DFT results

B1 CdO, biaxially strained by +1.2% in the (001) plane by PET-OMat-S (machine-learned potential) -> lowest optical phonon at the zone centre (negative if imaginary) 197.9 cm⁻¹
LiYCaS₃ (C2/m) by SevenNet-l3i5 (machine-learned potential) -> lowest optical phonon at the zone centre (negative if imaginary) 81.16 cm⁻¹